DFT results

Crystal & Symmetry & Case & Functional & Magnetic-ion contribution to the states at the poorer edge of the DMFT gap (0 if there is no gap or a wide band sets it) [%] \\
\hline
intermetallic Co$_{2}$Ni$_{5}$ & C2/m, #12 & double counting: fixed, bands: pbesol, kelvin: 600 & PBEsol+DMFT at 600 K with a fixed double counting & 0.00 \\